Computed values

[r²SCAN+rVV10] BiGaMg (space group No. 62): plasma frequency = 2.69 eV, √⟨v_F²⟩ = 6.44 ×10⁵ m/s, figure of merit ρ0λ = 47.6 ×10⁻¹⁶ Ω m², plasma frequency along the direction where it is lowest = 2.21 eV, maximum plasma frequency = 3.01 eV, ρλ product along the best axis = 38.0 ×10⁻¹⁶ Ω m²
[DFT (r2SCAN)] PtMo₁₂Ge₃ (space group No. 47): plasma frequency = 3.73 eV, √⟨v_F²⟩ = 4.25 ×10⁵ m/s, figure of merit ρ0λ = 15.9 ×10⁻¹⁶ Ω m², plasma frequency along the direction where it is lowest = 2.81 eV, maximum plasma frequency = 4.30 eV, ρλ product along the best axis = 12.2 ×10⁻¹⁶ Ω m²